Computed values

When C14H28CuN2O12S2 (No. 2) is calculated with r2SCAN+rVV10, the magnitude of CQ(Cu) is 87.3 MHz, the highest Cu NQR frequency is 43.7 MHz, the EFG Vzz (S) is 1.86 ×10²¹ V/m², the electric field gradient asymmetry η at the sulfur nucleus is 0.28, the magnitude of CQ(S) is 3.12 MHz and the highest S NQR frequency is 1.58 MHz.
When hcp Sn (P63/mmc) is calculated with r2SCAN, the N(E) within ~0.2 eV of EF is 0.491 states/eV per atom and the structural energy difference relative to the I4/mmm form is 15.91 meV/atom.
When Zr6Zn5Sn (No. 71) is calculated with r2SCAN, the EFG Vzz (Sn) is -10.9 ×10²¹ V/m² and the electric field gradient asymmetry η at the tin nucleus is 0.21.
We ran r2SCAN on CaSiTeO6 (No. 163) and found that its EFG Vzz (Ca) is -2.06 ×10²¹ V/m², its electric field gradient asymmetry η at the calcium nucleus is 0.00, its magnitude of CQ(Ca) is 2.03 MHz, its highest Ca NQR frequency is 0.435 MHz, its EFG Vzz (Si) is 0.29 ×10²¹ V/m² and its electric field gradient asymmetry η at the silicon nucleus is 0.00.
When Cs2MnI2Br4 (No. 139) is calculated with r2SCAN+U+rVV10, the site-projected magnetic moment of Mn is 3.88 Bohr magnetons, the site-projected magnetic moment of I is -0.27 Bohr magnetons and the site-projected magnetic moment of Br is -0.08 Bohr magnetons.
We ran RPA+ on r2SCAN's orbitals on diffusion of the Ga_{Si}-V_{Si} complex in 4H-SiC (q = -2, unpaired electrons: 3) (remark: The lowest form has the vacancy as far from the guest as the definition allows, so they may repel, and be kept together only by the definition; At the lowest form or the saddle a carrier is only weakly bound, and spreads over much of the supercell; If the spin changes on the way, to 1 unpaired electrons, the barrier in r2SCAN could be as low as 3.64 eV; If the spin changes on the way, to 1 unpaired electrons, the barrier in HSE06 could be as low as 3.52 eV; r2SCAN's gap at that k-point is only 0.37 eV in one structure, and the RPA is unsure at small gaps; The program warned of lost_moment; this method missed its lab check) and found that its migration barrier in the (0 0 1) plane is 3.86 eV.
We ran r2SCAN on the random-alloy phase of Cu2Cd0.25Zn0.75GeS4 (No. 31) and found that its energy of mixing is 2.5 meV/atom, its mixing enthalpy interaction parameter is 0.106 eV per shared site, its calculated density is 4.46 g/cm3 and its relative excess volume V^E/V_Vegard is 0.0 %.
When NiIr4ZnGa2 (P4/mmm) is calculated with r2SCAN with spin–orbit coupling, the spin contribution to the magnetization is 0.22 T.